First-principles data

[r2SCAN with HSE06 band edges] Y2MoO3(SeO3)3 in P-1, no. 2, Mo(Y), site 2i at 0.2 0.18 0.17: free-to-bound emission linewidth at 300 K (electron capture in charge state +2) = 0.58 eV
[r2SCAN+rVV10 with HSE06 band edges] scandium iodide in R-3, no. 148, Al(Sc): 300 K emission peak width (FWHM) for capture of a VBM hole by the -1 charge state = 0.24 eV
[r2SCAN with HSE06 band edges] hexagonal perovskite Ba3MgSb2O9, Ni(Mg): free-to-bound emission linewidth at 300 K (electron capture in charge state +1) = 0.54 eV
[r2SCAN with HSE06 band edges] CaAs2O6 in P-31m, no. 162, N(O): 300 K emission peak width (FWHM) for capture of a VBM hole by the -1 charge state = 0.73 eV